Simulation summary

| crystal | symmetry | method | remark | result |
|---|---|---|---|---|
| trigonal MgTi4C2N3 | P3m1 | r²SCAN | - | conventional cell volume (Z = 1) 103.0 Å³ |
| cubic GeSi5N8 | F-43m | GGA-PBEsol | - | unit-cell volume (56 atoms) 478.5 Å³; volume per atom 8.544 Å³ |
| orthorhombic NaHg intermetallic | Cmcm | SevenNet-0 (machine-learned potential) | doubtful | unit cell volume 423.2 Å³; number of atoms in the cell 16 |
| orthorhombic zinc cobalt oxide ZnCoO2 | Pmc21 | r2SCAN+U | - | cell volume V 95.20 Å³; number of atoms in the cell 8; volume per atom 11.90 Å³ |